| crystal | space group | system | method | remark | result |
|---|---|---|---|---|---|
| Ga<sub>2</sub>AsP (112) (P-4m2) [zincblende (110)] on top of Si (110) (Fd-3m), lattice match 2 | - | - | r²SCAN+rVV10 with HSE06 band edges | not checked against measurements | valence band lineup (Ga<sub>2</sub>AsP measured from Si) -0.02 eV; conduction band lineup (Ga<sub>2</sub>AsP measured from Si) 0.62 eV |
| MgSc2S4 | Fd-3m | electrons | HSE06 + spin-orbit coupling | - | Seebeck coefficient (1e+18 cm⁻³ doping, 300 K) -415 μV K⁻¹; Seebeck coefficient (1e+19 cm⁻³ doping, 300 K) -225 μV K⁻¹; Seebeck coefficient (1e+20 cm⁻³ doping, 300 K) -89 μV K⁻¹; Seebeck coefficient (1e+21 cm⁻³ doping, 300 K) -45 μV K⁻¹ |
| MgP<sub>2</sub> | P2<sub>1</sub>/c | - | r²SCAN | - | ∂E<sub>g</sub>/∂p 15.4 meV/GPa; calculated derivative of the band gap with respect to ln V -0.83 eV; modulus of hydrostatic compression 54.2 GPa |
| PbLa<sub>2</sub>At<sub>2</sub> | P-3m1 | - | r²SCAN+rVV10 | - | minimum La–Pb interatomic distance 3.24 Å; minimum La–At interatomic distance 3.41 Å |
| Al<sub>5</sub>NiCo | R3m | - | PET-OMat-S (machine-learned potential) | - | E<sub>form</sub> -0.23 eV atom⁻¹ |
| Ca<sub>6</sub>N<sub>2</sub>Te<sub>3</sub> | R-3c | - | r²SCAN+rVV10 | - | average phonon frequency of the Ca atoms 187 1/cm; average phonon frequency of the N atoms 381 1/cm; average phonon frequency of the Te atoms 94 1/cm |
| WYN<sub>3</sub> | Cmcm | - | r²SCAN | - | electron effective mass m* 0.74 m_0 |
| BaSrYTaO6 | I-4 | - | MACE-MPA-0 (machine-learned potential) | doubtful: the cell and its end members may not have kept one structure | excess enthalpy over a mechanical mixture of I4/m Ba<sub>2</sub>YTaO<sub>6</sub> and I4/m Sr<sub>2</sub>YTaO<sub>6</sub> 5.690 meV atom⁻¹ |
| LiTaO3 | Cmcm | electrons | r²SCAN + spin-orbit coupling | - | peak τ-scaled power factor σS²/τ at 300 K 8.6 ×10¹⁰ W/(m K² s); peak τ-scaled power factor σS²/τ at 600 K 25 ×10¹⁰ W/(m K² s); peak τ-scaled power factor σS²/τ at 900 K 46 ×10¹⁰ W/(m K² s) |
| Si | I4/mmm | - | PBEsol+SOC | - | density of states N(E) averaged over approximately E<sub>F</sub> ± 0.2 eV 0.404 states/eV per atom |
| B2 AlRu | Pm-3m | - | r²SCAN | - | electrical resistivity of a square nanowire 8 nm wide at 300 K (r2SCAN) 11.6 μΩ·cm |
| VIrO<sub>5</sub> | C2/c | neutral vacancy on the oxygen sublattice (v<sub>O</sub>), 4e site (0, 0.95, 0.25), under O-rich conditions | r²SCAN | - | formation energy before relaxation 3.58 eV |